{"compound": "AcCuPuO6", "space_group": "C2", "method": "r²SCAN+U", "mean Bader charge on copper atoms [e]": 1.23, "mean Bader charge on actinium atoms [e]": 2.41, "mean Bader charge on plutonium atoms [e]": 2.74, "mean Bader charge on oxygen atoms [e]": -1.06}
{"compound": "rhombohedral Yb2Zn17", "space_group": "R-3m", "method": "DFT (r2SCAN)", "mean Bader charge on ytterbium atoms [e]": 1.38, "mean Bader charge on zinc atoms [e]": -0.16}
{"compound": "orthorhombic RbBaPS4", "space_group": "Pnma", "method": "r²SCAN+rVV10", "mean Bader charge on rubidium atoms [e]": 0.85, "mean Bader charge on barium atoms [e]": 1.52, "mean Bader charge on phosphorus atoms [e]": 1.61, "mean Bader charge on sulfur atoms [e]": -0.99}
{"compound": "tetragonal Li2EuHfF8", "space_group": "I-4", "method": "DFT (r2SCAN)", "mean Bader charge on lithium atoms [e]": 0.92, "mean Bader charge on europium atoms [e]": 1.71, "mean Bader charge on hafnium atoms [e]": 2.93, "mean Bader charge on fluorine atoms [e]": -0.81}
{"compound": "monoclinic Tl2HfCl2F4", "space_group": "C2/m", "method": "r²SCAN+rVV10", "mean Bader charge on thallium atoms [e]": 0.85, "mean Bader charge on hafnium atoms [e]": 2.78, "mean Bader charge on chlorine atoms [e]": -0.69, "mean Bader charge on fluorine atoms [e]": -0.77}
{"compound": "monoclinic Ti3Ni2Ga4", "space_group": "C2/m", "method": "DFT (r2SCAN)", "mean Bader charge on titanium atoms [e]": 1.26, "mean Bader charge on nickel atoms [e]": -0.87, "mean Bader charge on gallium atoms [e]": -0.51}
{"compound": "orthorhombic CsEuFeO3", "space_group": "Cmcm", "method": "r²SCAN+U", "mean Bader charge on cesium atoms [e]": 0.83, "mean Bader charge on europium atoms [e]": 1.73, "mean Bader charge on iron atoms [e]": 1.50, "mean Bader charge on oxygen atoms [e]": -1.36}
{"compound": "tetragonal ZrZn2Ge", "space_group": "I4/mmm", "method": "DFT (r2SCAN)", "mean Bader charge on zirconium atoms [e]": 1.40, "mean Bader charge on zinc atoms [e]": -0.39, "mean Bader charge on germanium atoms [e]": -0.63}
{"compound": "Y3Ni8Ga", "space_group": "R3m", "method": "DFT (r2SCAN)", "mean Bader charge on yttrium atoms [e]": 1.54, "mean Bader charge on nickel atoms [e]": -0.57, "mean Bader charge on gallium atoms [e]": -0.03}
{"compound": "monoclinic NaMnI4", "space_group": "C2/m", "method": "r²SCAN+U+rVV10", "mean Bader charge on sodium atoms [e]": 0.85, "mean Bader charge on manganese atoms [e]": 1.21, "mean Bader charge on iodine atoms [e]": -0.52}
{"compound": "hexagonal Y6PtTe2", "space_group": "P-62m", "method": "r²SCAN+rVV10", "mean Bader charge on yttrium atoms [e]": 1.13, "mean Bader charge on platinum atoms [e]": -3.01, "mean Bader charge on tellurium atoms [e]": -1.88}
{"compound": "orthorhombic MgScVS4", "space_group": "Imma", "method": "DFT (r2SCAN)", "mean Bader charge on magnesium atoms [e]": 1.68, "mean Bader charge on scandium atoms [e]": 1.89, "mean Bader charge on vanadium atoms [e]": 1.59, "mean Bader charge on sulfur atoms [e]": -1.29}
{"compound": "Rb2Li5B7O14", "space_group": "Ama2", "method": "DFT (r2SCAN)", "mean Bader charge on rubidium atoms [e]": 0.88, "mean Bader charge on lithium atoms [e]": 0.90, "mean Bader charge on boron atoms [e]": 2.42, "mean Bader charge on oxygen atoms [e]": -1.66}
{"compound": "Li3Y2PuTe6", "space_group": "C2/m", "method": "r²SCAN+rVV10", "mean Bader charge on lithium atoms [e]": 0.91, "mean Bader charge on yttrium atoms [e]": 1.86, "mean Bader charge on plutonium atoms [e]": 1.59, "mean Bader charge on tellurium atoms [e]": -1.34}
{"compound": "orthorhombic LaMg5Ge2", "space_group": "Immm", "method": "DFT (r2SCAN)", "mean Bader charge on lanthanum atoms [e]": 1.33, "mean Bader charge on germanium atoms [e]": -3.14}
{"compound": "monoclinic Y4PdPSe2", "space_group": "P2/m", "method": "DFT (r2SCAN)", "mean Bader charge on yttrium atoms [e]": 1.76, "mean Bader charge on palladium atoms [e]": -1.95, "mean Bader charge on phosphorus atoms [e]": -2.05, "mean Bader charge on selenium atoms [e]": -1.53}
{"compound": "hexagonal Nb4GeC2S", "space_group": "P-6m2", "method": "DFT (r2SCAN)", "mean Bader charge on niobium atoms [e]": 1.49, "mean Bader charge on germanium atoms [e]": -0.94, "mean Bader charge on carbon atoms [e]": -1.87, "mean Bader charge on sulfur atoms [e]": -1.26}
{"compound": "monoclinic KTl2YF6", "space_group": "P21/c", "method": "DFT (r2SCAN)", "mean Bader charge on potassium atoms [e]": 0.89, "mean Bader charge on thallium atoms [e]": 0.87, "mean Bader charge on yttrium atoms [e]": 2.37, "mean Bader charge on fluorine atoms [e]": -0.83}
{"compound": "monoclinic Ni2Pt6Ge", "space_group": "C2/m", "method": "DFT (r2SCAN)", "mean Bader charge on nickel atoms [e]": 0.49, "mean Bader charge on platinum atoms [e]": -0.30, "mean Bader charge on germanium atoms [e]": 0.84}
{"compound": "tetragonal IrPtGe4", "space_group": "I41/amd", "method": "DFT (r2SCAN)", "mean Bader charge on iridium atoms [e]": -1.03, "mean Bader charge on platinum atoms [e]": -1.06, "mean Bader charge on germanium atoms [e]": 0.52}
{"compound": "monoclinic BaAgAuGeSe4", "space_group": "C2", "method": "r²SCAN+rVV10", "mean Bader charge on silver atoms [e]": 0.30, "mean Bader charge on barium atoms [e]": 1.51, "mean Bader charge on gold atoms [e]": -0.05, "mean Bader charge on germanium atoms [e]": 1.03, "mean Bader charge on selenium atoms [e]": -0.70}
{"compound": "tetragonal iron thiogallate", "space_group": "I-4", "method": "DFT (r2SCAN)", "mean Bader charge on iron atoms [e]": 1.09, "mean Bader charge on gallium atoms [e]": 1.31, "mean Bader charge on sulfur atoms [e]": -0.93}
{"compound": "LaAg4Al", "space_group": "F-43m", "method": "DFT (r2SCAN)", "mean Bader charge on lanthanum atoms [e]": 1.50, "mean Bader charge on silver atoms [e]": -0.36, "mean Bader charge on aluminum atoms [e]": -0.07}
{"compound": "Ti3Nb3Sn2", "space_group": "Pmm2", "method": "DFT (r2SCAN)", "mean Bader charge on titanium atoms [e]": 0.86, "mean Bader charge on niobium atoms [e]": 0.04, "mean Bader charge on tin atoms [e]": -1.36}